[r2SCAN meta-GGA] C4 Nb5 Ta1 [C2/m, No. 12]: Re(ε) at 633 nm = 4.6, imaginary dielectric function ε2(633 nm) = 22
[r2SCAN meta-GGA] B4 V3 W3 [Amm2, No. 38]: Re(ε) at 633 nm = 2.2, imaginary dielectric function ε2(633 nm) = 28
[r2SCAN meta-GGA] Ag7 S5 [C2/m, No. 12]: Re(ε) at 633 nm = -1.1, imaginary dielectric function ε2(633 nm) = 3.0
[r2SCAN meta-GGA] Al5 Mg2 Pd3 [Cmc21, No. 36]: Re(ε) at 633 nm = -12, imaginary dielectric function ε2(633 nm) = 23
[r2SCAN meta-GGA] Pd7 Sc1 Te2 [I4/mmm, No. 139]: Re(ε) at 633 nm = -2.2, imaginary dielectric function ε2(633 nm) = 27
[r2SCAN meta-GGA] Ca2GeN2 [P42/mbc]: Re(ε) at 633 nm = 6.7, imaginary dielectric function ε2(633 nm) = 1.8
[r2SCAN meta-GGA] Ge1 Ir1 Sc2 [P21/m, No. 11]: Re(ε) at 633 nm = 5.1, imaginary dielectric function ε2(633 nm) = 18
[r2SCAN meta-GGA] B2 Co1 Mo2 [Immm, No. 71]: Re(ε) at 633 nm = 2.2, imaginary dielectric function ε2(633 nm) = 27
[r2SCAN meta-GGA] H4 N2 Yb1 [I41/amd, No. 141]: Re(ε) at 633 nm = 2.6, imaginary dielectric function ε2(633 nm) = 2.1
[r2SCAN meta-GGA] Nb2 Ni1 Si2 [Immm, No. 71]: Re(ε) at 633 nm = 3.5, imaginary dielectric function ε2(633 nm) = 19
[r2SCAN meta-GGA] Ge2 Sn1 Sr2 [P4/mbm, No. 127]: Re(ε) at 633 nm = -0.33, imaginary dielectric function ε2(633 nm) = 20
[r2SCAN meta-GGA] Au3 Mg1 Sn1 [Pmmn, No. 59]: Re(ε) at 633 nm = -23, imaginary dielectric function ε2(633 nm) = 17
[r2SCAN meta-GGA] Fr2 O12 Po3 Ta1 [R-3m, No. 166]: Re(ε) at 633 nm = 3.9, imaginary dielectric function ε2(633 nm) = 2.8
[r2SCAN meta-GGA] Au1 Cu2 Y2 [P4/mbm, No. 127]: Re(ε) at 633 nm = -7.9, imaginary dielectric function ε2(633 nm) = 12
[r2SCAN meta-GGA] La1 Pd6 Si6 [Ibam, No. 72]: Re(ε) at 633 nm = 4.6, imaginary dielectric function ε2(633 nm) = 19
[r2SCAN meta-GGA] C1 Pt1 Ta2 [R-3m, No. 166]: Re(ε) at 633 nm = 0.60, imaginary dielectric function ε2(633 nm) = 21
[r2SCAN+rVV10] BaLaRh [R-3m]: Re(ε) at 633 nm = 2.1, imaginary dielectric function ε2(633 nm) = 13
[r2SCAN meta-GGA] LaMnNiSi2 [I-4m2]: Re(ε) at 633 nm = 4.8, imaginary dielectric function ε2(633 nm) = 17
[r2SCAN meta-GGA] Ca1 Pd1 Si2 [Cmcm, No. 63]: Re(ε) at 633 nm = -1.6, imaginary dielectric function ε2(633 nm) = 8.7
[r2SCAN meta-GGA] Co7 W1 [P-6m2, No. 187]: Re(ε) at 633 nm = 1.2, imaginary dielectric function ε2(633 nm) = 46
[r2SCAN meta-GGA] Au6 Pd2 Pt1 [C2/m, No. 12]: Re(ε) at 633 nm = -9.4, imaginary dielectric function ε2(633 nm) = 17
[r2SCAN meta-GGA] Mo5 V4 Zr1 [P4/mmm, No. 123]: Re(ε) at 633 nm = -4.4, imaginary dielectric function ε2(633 nm) = 28